r2SCAN run on orthorhombic barium fluoride (No. 62), at 300 K finished: cubic forces at classical thermal displacements percent of harmonic = 22, four phonon percent of heat carrying phonons scattering = 14, tunnelling percent of conductivity = 16
r2SCAN run on CoGe7 (No. 2) finished: computed band gap = 0.00 eV
r2SCAN run on 14H-SiC (P3m1), at 600 K finished: median free path (heat carriers) = 110 nm, median speed (heat carriers) = 6.7 km/s, median lifetime (heat carriers) = 17 ps
HSE06 run on MgSrTe2 (No. 166) finished: lowest optical phonon at the zone centre (negative if imaginary) = 79.62 cm⁻¹